Calculated properties

| Crystal | Space group | Case | Method | Energy of formation [eV] |
|---|---|---|---|---|
| EuPt2Si2 | P4/nmm, #129 | neutral point defect V_Si, site 2b at 0.75 0.25 0.5, Si-rich | r2SCAN | 1.55 |